{"compound": "orthorhombic SrSnO3", "space_group": "Pnma", "system": "N on O's site, site 8d at 0.22 0.54 0.72, in the growth that favours it most", "method": "r2SCAN with HSE06 band edges", "formation energy with the Fermi level at midgap [eV]": 2.96}
{"compound": "monoclinic GaTe", "space_group": "C2/m", "system": "Te vacancy, site 4i at 0.34 0 0.32, in the growth that favours it most", "method": "r2SCAN+rVV10 with HSE06 band edges", "formation energy with the Fermi level at midgap [eV]": 1.77}
{"compound": "AgIn2PSe2", "space_group": "I-4m2", "system": "Vac_{Ag} center, optimal growth conditions for forming the defect", "method": "r2SCAN+rVV10 with HSE06 band edges", "formation energy with the Fermi level at midgap [eV]": 0.58}
{"compound": "ordered Ge0.5Si0.5S2", "space_group": "I-4", "system": "Vac_{Ge} center, optimal growth conditions for forming the defect", "method": "r2SCAN with HSE06 band edges", "remark": "further charges may be stable", "formation energy with the Fermi level at midgap [eV]": 2.29}